Calculated properties

Within r²SCAN, TiNbC₂ (space group I4₁/amd) is found to have a volume of the unit cell of 171.4 Å³ and a number of formula units Z of 4.

BeCdZnS₃ (space group Cm) was studied in r²SCAN, where its unit cell volume equals 235.0 Å³ and its number of formula units Z equals 2.

Within HSE12, ordered Mo₁.₅W₁.₅Sn (space group R3̄) is found to have a unit-cell volume (hexagonal axes, 48 atoms) of 784.6 Å³.

Within LDA, half-Heusler NbRuSb (space group F4̄3m) is found to have a volume of the conventional unit cell of 223.8 Å³ and a number of formula units Z of 4.

LiAlSiGeO6 (space group C2) was studied in GGA-PBE, where its cell volume V equals 422.1 Å³ and its number of formula units Z equals 4.

CaAcTl2 (space group Fm-3m) was studied in r²SCAN, where its cell volume (Z = 4) equals 517.4 Å³.

Ga2ScN3 (space group I-4m2) was studied in PET-OMAD-S (machine-learned potential), where its volume of the conventional unit cell equals 147.4 Å³ and its number of formula units Z equals 2.

Ca4LaO(BO3)3 (space group Cm) was studied in BEEF-vdW, where its unit cell volume (Z = 2) equals 481.7 Å³.

Cs₂ZrPAs (space group Immm) was studied in GGA-PBE, where its unit cell volume (10 atoms) equals 415.5 Å³ and its volume per atom equals 41.55 Å³.

Within r2SCAN+U, SrGd₂Fe₂O₇ (space group P4₂/mnm) is found to have a cell volume (48 atoms) of 601.0 Å³.

Rb2AgBiI6 (space group P-3m1) was studied in r2SCAN+rVV10, where its conventional cell volume (Z = 1) equals 418.4 Å³.

Within PET-OMat-S (machine-learned potential), Nb3Mn2Ag (space group P4/mmm) is found to have a unit cell volume of 94.65 Å³ and a number of formula units Z of 1.

Pd₆Te₅S (space group R32) was studied in GGA-PBEsol, where its volume of the conventional unit cell (hexagonal axes, Z = 3) equals 727.3 Å³ and its volume per atom equals 20.20 Å³.

CrAl₃Ga (space group R3̄m) was studied in SCAN, where its conventional cell volume (hexagonal axes, Z = 3) equals 267.1 Å³.

Within PET-OMat-S+D3(BJ) (machine-learned potential), Hf₂TiSnS₈ (space group Cm) is found to have a unit cell volume (24 atoms) of 506.4 Å³.

Within r2SCAN+rVV10, YPSe₃ (space group P2₁/c) is found to have a cell volume V of 494.4 Å³, a number of atoms in the cell of 20 and a volume per atom of 24.72 Å³.